DFT results

V7Fe17Ga8 (space group I4mm), double counting: fixed, bands: r2scan, kelvin: 600
functional: r2SCAN+DMFT at 600 K with a fixed double counting
remark: sensitive to the assumed scattering
paramagnet's power factor at 600 K by DMFT: 0.5 μW/(cm K²)